compound, symmetry, system, method, result, expt.
Hf4AlSnN2, P-6m2, -, DFT (r2SCAN), hull distance 69 meV/atom; cohesive energy of the solid 6.36 eV per atom; electronic density of states at the Fermi level N(EF) 0.33 per eV per atom; unrenormalised electronic heat capacity coefficient 6.16 mJ/(mol K²); calculated density 11.46 g cm⁻³; DFT+SOC formation energy -1.127 eV per atom, -
ordered SrRu2GeAs0.5P0.5, Amm2, -1% biaxial strain in the (100) plane, PBEsol+DMFT, linear specific heat coefficient γ 5.350 mJ/(mol K²), -
KEuN3H6, P2_1/c, -, DFT (r2SCAN), hull distance 0.0 meV/atom; cohesive energy of the solid 3.41 eV per atom; electronic density of states at the Fermi level N(EF) 0.15 per eV per atom; unrenormalised electronic heat capacity coefficient 3.8 mJ/(mol K²); calculated density 2.99 g cm⁻³, -
Os4CeAs12, Im-3, -, DFT (r2SCAN), hull distance 0.0 meV/atom; cohesive energy of the solid 4.60 eV per atom; electronic density of states at the Fermi level N(EF) 0.15 per eV per atom; unrenormalised electronic heat capacity coefficient 5.9 mJ/(mol K²); calculated density 9.54 g cm⁻³; DFT+SOC formation energy -0.426 eV per atom, -
Ni2Co7Sc3, R-3m, -, DFT (r2SCAN), hull distance 38 meV/atom; cohesive energy of the solid 4.77 eV per atom; electronic density of states at the Fermi level N(EF) 0.91 per eV per atom; unrenormalised electronic heat capacity coefficient 25.7 mJ/(mol K²); calculated density 6.99 g cm⁻³, -
ScTaO4, P21/c, -, DFT (r2SCAN), "CV,m at 50 K 14.4 J/(mol K); CV,m at 100 K 42.6 J/(mol K); CV,m at 200 K 88.2 J/(mol K); CV,m at 298 K 112.8 J/(mol K); CV,m at 600 K 138.0 J/(mol K); CV,m at 1000 K 145.2 J/(mol K)", -
ordered Cd0.75Zn0.25Te, P-4m2, -, PET-OMAD-S (machine-learned potential), frequency of the lowest Γ-point optical mode (negative values denote imaginary frequencies) 34.25 cm-1; αV/3 (300 K) 5.749 10⁻⁶/K; macroscopic Grüneisen parameter at 300 K 0.585; Cp at 300 K 48.70 J/(mol K); entropy S at T = 298.15 K 91.56 J/(mol K), -
Al5Pd2Zr, I4/mmm, -, DFT (r2SCAN), hull distance 0.0 meV/atom; cohesive energy of the solid 4.72 eV per atom; electronic density of states at the Fermi level N(EF) 0.18 per eV per atom; unrenormalised electronic heat capacity coefficient 3.44 mJ/(mol K²); calculated density 5.78 g cm⁻³, -
CsCo2P6O18, C2/m, -, r2SCAN+U, hull distance 0.0 meV/atom; electronic density of states at the Fermi level N(EF) 0.21 per eV per atom; unrenormalised electronic heat capacity coefficient 13.5 mJ/(mol K²); calculated density 3.11 g cm⁻³, -
PrZrCl7, P21/c, -, "PET-OMat, harmonic, at constant volume, on a structure that the potential relaxed and DFT didn't", harmonic vibrational heat capacity at T = 298 K using a machine-learning force field (MLFF) 211.5 J/(mol K), -
GaPt2CeSi, P4/nmm, -, DFT (r2SCAN), hull distance 0.0 meV/atom; cohesive energy of the solid 5.70 eV per atom; electronic density of states at the Fermi level N(EF) 0.61 per eV per atom; unrenormalised electronic heat capacity coefficient 7.20 mJ/(mol K²); calculated density 11.34 g cm⁻³; DFT+SOC formation energy -1.122 eV per atom, -
Bi2Sr3, R-3, -, r2SCAN+rVV10, 50 K vibrational entropy 51.5 J/(mol K); 100 K vibrational entropy 117.5 J/(mol K); 200 K vibrational entropy 198.0 J/(mol K); 298 K vibrational entropy 246.5 J/(mol K); 600 K vibrational entropy 333.0 J/(mol K); 1000 K vibrational entropy 396.5 J/(mol K), -
AlZrMoS5, R3m, -, "PET-OMat, harmonic, at constant volume, on a structure that the potential relaxed and DFT didn't", harmonic vibrational heat capacity at T = 298 K using a machine-learning force field (MLFF) 175.2 J/(mol K), -
AlMoMnW, F-43m, -, PBEsol+DMFT, linear specific heat coefficient γ 35.020 mJ/(mol K²), -
Al3Sc10Sb3, P-62m, -, DFT (r2SCAN), hull distance 13 meV/atom; cohesive energy of the solid 4.35 eV per atom; electronic density of states at the Fermi level N(EF) 0.66 per eV per atom; unrenormalised electronic heat capacity coefficient 25.0 mJ/(mol K²); calculated density 4.16 g cm⁻³; DFT+SOC formation energy -0.684 eV per atom, -
IrCoSc4, C2/c, -, DFT (r2SCAN), hull distance 79 meV/atom; cohesive energy of the solid 5.15 eV per atom; electronic density of states at the Fermi level N(EF) 0.63 per eV per atom; unrenormalised electronic heat capacity coefficient 8.94 mJ/(mol K²); calculated density 6.07 g cm⁻³; DFT+SOC formation energy -0.483 eV per atom, -
gibbsite AlO3H3, -, -, r2SCAN+rVV10, 50 K vibrational entropy 2.1 J/(mol K); 100 K vibrational entropy 9.8 J/(mol K); 200 K vibrational entropy 35.7 J/(mol K); 298 K vibrational entropy 63.7 J/(mol K); 600 K vibrational entropy 138.6 J/(mol K); 1000 K vibrational entropy 207.9 J/(mol K), standard entropy = 33.51 cal/(mol K) for Al2O3(H2O)3 (298 K)
CaTaN2, R-3m, -, "r2SCAN, harmonic", upper edge divided by lower edge of the lowest-frequency gap in the r2SCAN phonon spectrum (set to 1 without a gap) 1.12; r2SCAN zero-point vibrational energy 62.5 meV/atom; r2SCAN phonon entropy Sph(298 K) 80.4 J/(mol K), -
Ti6GaC4, Cmcm, -, PBEsol+DMFT at 600 K with a fixed double counting, "spectral weight on magnetic ions normalised to the total at the poorer edge of the DMFT energy gap, assigned 0 if there is no gap or a broad band sets it 0.00 %; electronic heat capacity coefficient by DMFT 14.5 mJ/(mol K²)", -
Mg23La6Sb, Fm-3m, -, DFT (r2SCAN), hull distance 0.0 meV/atom; cohesive energy of the solid 2.41 eV per atom; electronic density of states at the Fermi level N(EF) 0.63 per eV per atom; unrenormalised electronic heat capacity coefficient 44.7 mJ/(mol K²); calculated density 3.16 g cm⁻³; DFT+SOC formation energy -0.225 eV per atom, -
Ti4O7, P1, -, r2SCAN+U, "CV,m at 50 K 15 J/(mol K); CV,m at 100 K 65 J/(mol K); CV,m at 200 K 157 J/(mol K); CV,m at 298 K 206 J/(mol K); CV,m at 600 K 254 J/(mol K); CV,m at 1000 K 266 J/(mol K)", Ti4O7 (P-1): heat capacity = 49.83 cal/(mol K) (298 K)
Ca3Au2Si4, C2/m, -, DFT (r2SCAN), hull distance 33 meV/atom; cohesive energy of the solid 4.20 eV per atom; electronic density of states at the Fermi level N(EF) 0.36 per eV per atom; unrenormalised electronic heat capacity coefficient 7.56 mJ/(mol K²); calculated density 5.36 g cm⁻³; DFT+SOC formation energy -0.693 eV per atom, -
EuLa2B2N4, Immm, -, DFT (r2SCAN), hull distance 19 meV/atom; cohesive energy of the solid 6.04 eV per atom; electronic density of states at the Fermi level N(EF) 0.66 per eV per atom; unrenormalised electronic heat capacity coefficient 13.86 mJ/(mol K²); calculated density 6.65 g cm⁻³, -
Ga2Ca5N4, Cmce, -, DFT (r2SCAN), "CV,m at 50 K 40 J/(mol K); CV,m at 100 K 112 J/(mol K); CV,m at 200 K 199 J/(mol K); CV,m at 298 K 233 J/(mol K); CV,m at 600 K 263 J/(mol K); CV,m at 1000 K 271 J/(mol K)", -